First-principles data

With DFT-r2SCAN, we obtain for Y₂CuIn₈ [P4/mmm, tetragonal] a small-sphere absorption in water over the 400–700 nm range of 12 μm²/μm³ and a small-sphere absorption in water over the 700–1350 nm range of 3.5 μm²/μm³.
With DFT-HSE06, we obtain for As migration by the interstitial mechanism in ZnTe (zinc-blende, charge -1) (remark: this method missed its lab check) an Em (3D) of 0.41 eV.
With DFT-r2SCAN, we obtain for TaNb₃₈O₄₀(11̄0) surface [P1, triclinic] a γ_surf of 2.15 J/m2.
With DFT-r2SCAN, we obtain for amorphous Y₃₁.₆Al₆.₄La₂O₆₀ (remark: a learned potential made the glass) a DC dielectric constant of 17.459.
With r2SCAN+rVV10, we obtain for Cs₂HfAt₆ [Fm3̄m, cubic] an E_hull of 0.0 meV/atom, a mass density of 6.77 g/cm3 and a formation energy with SOC of -1.076 eV atom⁻¹.
Calculations on Ca₃YTi₄O₁₂ [Pm, monoclinic] with r2SCAN+U yield a single-crystal elastic constant C46 of 0.9 GPa.
Calculations on the Br_O defect in amorphous Hf₂Si₂N₂O₅ (averaged over sites) with DFT-HSE06 (remark: this method failed its lab check in oxides; a learned potential made the glass; the carrier often lies away from the defect) yield a charge-state transition level (+/0) referenced to the VBM of 3.22 eV, a charge-state transition level (+/0) under the CBM of 1.17 eV, a charge-state transition level (0/-) referenced to the VBM of 3.29 eV, a charge-state transition level (0/-) under the CBM of 1.10 eV, a charge-state transition level (+/-) referenced to the VBM of 3.25 eV and a charge-state transition level (+/-) under the CBM of 1.13 eV.
Calculations on Rb₂Li₂PaSe₄ [C2/m, monoclinic] with r2SCAN+rVV10 yield an electron mass parallel to the b-axis of 2.7 mₑ and an electron effective mass along a direction 2° from [001] of 28 mₑ.
With DFT-r2SCAN, we obtain for CaBi₂SnO₆ [R3, rhombohedral] a bulk elastic modulus of 78 GPa.
With r2SCAN with HSE06 band edges, we obtain for Li on Be's site in MgBeSe2 [I-42d] (remark: further charges may be stable) a number of unpaired spins in charge state 0 of 1 and a number of unpaired spins in charge state -1 of 0.00.
With DFT-r2SCAN, we obtain for ZnAl₁₀O₁₆ [R3m, rhombohedral] an electron band mass of 0.41 mₑ.
With DFT-r2SCAN, we obtain for Pt₄SeS₃ [P4̄m2, tetragonal] (at T = 300 K) a median mean free path of heat-carrying phonons of 160 nm, a median vg of heat-carrying phonons of 2.3 km/s and a thermal-conductivity-weighted median phonon lifetime of 64 ps.